Simulation summary

AgZnGaTe3 (space group Cm) by AMSET without the carriers' screening of phonons (r²SCAN's bands fitted to HSE06's, with spin-orbit coupling) => Seebeck coefficient calculated with AMSET at 600 K and a hole concentration of 10¹⁹ cm⁻³ 335 μV K⁻¹, 1/τ_POP (holes, pure crystal, 600 K) 70.7 per ps